Ni5Fe3 (No. 38); PET-OMat-S (machine-learned potential); unit cell volume: 168.5 Å³; number of formula units Z: 2
chalcopyrite GaCuSe2; PBE+D3; unit cell volume (16 atoms): 347.5 Å³
Hg10FeBa3 (No. 25); PBE; unit cell volume (Z = 2): 822.9 Å³
GeSi4C5 (I-4); PET-OMAD-S+D3(BJ) (machine-learned potential); unit cell volume: 209.0 Å³; number of formula units Z: 2; volume per atom: 10.45 Å³
Cu3Ta4 (No. 191); HSEsol; unit cell volume (Z = 1): 104.5 Å³
AlGaBSb3 (No. 44); LDA; unit cell volume: 293.7 Å³; number of formula units Z: 2
Hf2S2SeTe (P3m1); rVV10; unit cell volume (6 atoms): 152.5 Å³; volume per atom: 25.42 Å³
AuPtTi (No. 129); vdW-DF2; unit cell volume (6 atoms): 108.6 Å³; volume per atom: 18.11 Å³
NiLiO2 (No. 115); PET-OMat-S (machine-learned potential); unit cell volume: 83.56 Å³; number of formula units Z: 2
Sc2CCl2 (No. 166); optB88-vdW; unit cell volume (hexagonal axes): 268.2 Å³; number of atoms in the cell: 15
PdNi2Sn4 (R-3m); MACE-MPA-0 (machine-learned potential); unit cell volume (hexagonal axes): 416.6 Å³; number of formula units Z: 3; volume per atom: 19.84 Å³
SbI3 (No. 71); rev-vdW-DF2; unit cell volume: 324.2 Å³; number of formula units Z: 2